Calculated properties

Within PBEsol+DMFT, Co8Pt [I4/mmm] is found to have a Sommerfeld constant of 113.40 mJ/(mol K²). Within PBEsol+DMFT, the Rh-Cu-Ga compound RhCu2Ga [P4/mmm, No. 123] is found to have a Sommerfeld constant of 2.104 mJ/(mol K²). Mn5B3 (manganese boride) [I4/mcm, No. 140] was studied in PBEsol+DMFT, where its Sommerfeld constant equals 71.192 mJ/(mol K²). CoNiAs [Pnma] was studied in PBEsol+DMFT, where its Sommerfeld constant equals 2.871 mJ/(mol K²). Within PBEsol+DMFT, the Ti-Au-Al-Ga compound TiAuAlGa [Pmmm, No. 47] is found to have a Sommerfeld constant of 5.692 mJ/(mol K²). Within PBEsol+DMFT, Ti2AlC MAX phase [P63/mmc] is found to have a Sommerfeld constant of 3.420 mJ/(mol K²). Experiment gives Ti2AlC (P63/mmc) a Sommerfeld coefficient of 4.6 mJ/(mol K²) (MAX phase, low-temperature heat capacity). the Ca-Zr-Co compound CaZr2Co2 [I4/mmm, No. 139] was studied in PBEsol+DMFT, where its Sommerfeld constant equals 10.525 mJ/(mol K²). Within PBEsol+DMFT, FeCr2S4 (iron chromium sulfide) [C2/m, No. 12] (under biaxial strain of -0.8% in the (001) plane) is found to have a Sommerfeld constant of 18.494 mJ/(mol K²).